DFT results

Calculations on rhombohedral CsAuCl2 in R-3m with r2SCAN+rVV10 yield a mh (∥ ab) of 7.9 mₑ and an effective mass of holes in the c direction of 1.4 mₑ. With DFT (r2SCAN), we obtain for 51R-SiC a mh (∥ ab) of 1.2 mₑ and an effective mass of holes in the c direction of 2.9 mₑ. Experimentally, SiC (6H, P63mc) has a hole mass of 0.66 m_e (in the basal plane) and a hole mass of 1.85 m_e (along c). Calculations on triclinic C9H5ClN2OS in P-1 with r2SCAN+rVV10 yield a hole effective mass along the a axis of 1.6 mₑ. With DFT (r2SCAN), we obtain for rhombohedral HoBe3As3 in R-3 a mh (∥ ab) of 0.24 mₑ and an effective mass of holes in the c direction of 0.43 mₑ. Calculations on tetragonal Na2InAlTe4 in I-4 with r2SCAN+rVV10 yield a mh (∥ ab) of 0.99 mₑ and an effective mass of holes in the c direction of 0.41 mₑ. Calculations on C8H6EuNO8 in P-1 with r2SCAN+rVV10 yield a mh* at 15° from [101] of 3.2 mₑ, a hole effective mass at 11° from the b axis of 10 mₑ and a mh* at 12° from [1−1−1] of 34 mₑ. Calculations on orthorhombic CuMgScSe3 in Cmcm with DFT (r2SCAN) yield an effective mass of holes in the c direction of 0.34 mₑ, a hole effective mass along the a axis of 0.60 mₑ and a hole mass along the b-axis of 1.8 mₑ. Calculations on BiCo4O8 in C2/m with r2SCAN+U yield a hole effective mass mh* at 19° from the (001) normal of 0.57 mₑ, a hole mass along the b-axis of 1.4 mₑ and a hole effective mass at 19 degrees from the crystallographic a direction of 1.8 mₑ. With r2SCAN+rVV10, we obtain for tetragonal Fr4RuO4 in I4/m a mh (∥ ab) of 13 mₑ and an effective mass of holes in the c direction of 16 mₑ. With DFT (r2SCAN), we obtain for trigonal Rb3BiSb2O6 in P-3m1 a mh (∥ ab) of 0.35 mₑ and an effective mass of holes in the c direction of 0.56 mₑ. With DFT (r2SCAN), we obtain for monoclinic KHS2O7 in P21/c a mh* at 11° from [101] of 27 mₑ. With r2SCAN+rVV10, we obtain for monoclinic KNdSiS4 in P21 a hole mass along the b-axis of 0.40 mₑ, a valence-band hole effective mass at an angle of 36° to c of 11 mₑ and a hole effective mass at 36° from the normal to the bc plane of 27 mₑ.